Calculated properties

| formula | symmetry | theory | remark | magnetic moment [μB/formula unit] |
|---|---|---|---|---|
| Cs4In5TaSe12 | No. 121 | hybrid DFT (HSE06) | - | 0.00 |
| Au2HfO5 | No. 141 | DFT (r2SCAN) | - | 0.00 |
| Ag2Ta4O11 | No. 167 | r²SCANh | - | 0.00 |
| KNiAuF6 | No. 119 | hybrid DFT (HSE06) | - | 0.00 |
| CdMn2Cl6 | No. 162 | r²SCAN+rVV10 | the magnetic order is undecided | 10.00 |
| Co2TcO4(OH)3 | P21/m | r²SCAN+U+rVV10 | the magnetic order is undecided | 6.00 |
| Nd5AsS4 | No. 87 | DFT (r2SCAN) | 4f moments left out | 0.00 |
| ZnNiP2O7 | No. 14 | r²SCAN+U | - | 0.00 |
| Co3PtSiGe | Pm | revPBE | another spin order may be lower | 2.03 |
| Nb8Fe2PdSb4 | No. 121 | DFT (r2SCAN) | - | 0.00 |
| SrSn(PO4)2 | No. 15 | hybrid DFT (HSE06) | - | 0.00 |
| V14Cd3C7 | No. 164 | DFT-PBEsol | - | 0.00 |
| Li2CaZrF8 | I-4 | HSEsol | - | 0.00 |
| Fe2Co2PtNi | No. 123 | AM05 | another spin order may be lower | 10.21 |
| Rb4NiO4 | No. 12 | SCAN+rVV10 | another spin order may be lower | 2.00 |
| K4Au7Sn2 | No. 166 | DFT (r2SCAN) | - | 0.00 |